Computed values

Calculations on the tetragonal RuRh$_{2}$Pd(110) surface in P4/mmm (3.8 Å film) with optB88-vdW yield a DOS within ~0.2 eV of E$_{F}$ of 2.048 states/eV per atom.
Calculations on tetragonal NiGa$_{2}$Se$_{4}$ in P$\bar{4}$2m with AM05 yield a DOS within ~0.2 eV of E$_{F}$ of 0.659 states/eV per atom, a spin polarization near E$_{F}$ of -22.85 % and a largest local spin magnetic moment μ$_{spin}$ of 0.889 Bohr magnetons.
Calculations on hexagonal Y$_{3}$Au$_{5}$ in P$\bar{6}$2m with DFT (PBEsol) yield a DOS within ~0.2 eV of E$_{F}$ of 0.602 states/eV per atom, a VRH shear modulus G of 36.27 GPa, a VRH-averaged elastic modulus E of 97.59 GPa, a C$_{11}$ of 163.5 GPa, a C$_{12}$ of 91.04 GPa and a C$_{13}$ of 78.78 GPa.
Calculations on the monoclinic HfSnSe$_{2}$Te$_{2}$(100) surface in C2/m (12.4 Å film) with r2SCAN-L yield a DOS within ~0.2 eV of E$_{F}$ of 0.263 states/eV per atom.
With GAM, we obtain for orthorhombic V$_{2}$Al in Cmcm (+3% biaxial strain in the (010) plane, other dimensions held) a DOS within ~0.2 eV of E$_{F}$ of 1.049 states/eV per atom, an E(ε) − E(0) of 24.44 meV/atom and an avg. in-plane stress (+ = tension) of 9.323 GPa.
Calculations on orthorhombic MnCo$_{4}$Ga$_{3}$ in Pmmm (+1.6% biaxial strain in the (100) plane) with N12 yield a DOS within ~0.2 eV of E$_{F}$ of 0.538 states/eV per atom, a spin polarization near E$_{F}$ of 39.99 % and a largest local spin magnetic moment μ$_{spin}$ of 2.921 Bohr magnetons.
Calculations on trigonal Sc$_{2}$CH$_{2}$ in P$\bar{3}$m1 (+0.5% biaxial strain in the (0001) plane) with DFT (PBEsol) yield a DOS within ~0.2 eV of E$_{F}$ of 0.146 states/eV per atom, an E(ε) − E(0) of 0.481 meV/atom and an avg. in-plane stress (+ = tension) of 1.429 GPa.
Calculations on CsCl-type CoGa (+2.25% shear strain between [001] and [110]) with optB88-vdW yield a DOS within ~0.2 eV of E$_{F}$ of 0.779 states/eV per atom, an average band velocity magnitude at E$_{F}$ of 2.493 10⁵ m/s, an E(ε) − E(0) of 1.867 meV/atom and a tangential stress of 2.179 GPa.